- NbNi9Si2 (P4/mmm): r2SCAN unit cell volume (12 atoms) 131.5 Å³
- Ga3AlSeTe3S2 (Cm): PBEsol unit cell volume 531.9 Å³, number of formula units Z 2
- β-quartz silica: optB88-vdW unit cell volume (Z = 3) 124.3 Å³
- MgAl2CGe (P3m1): PET-OMat-S (machine-learned potential) unit cell volume 78.33 Å³, number of atoms in the cell 5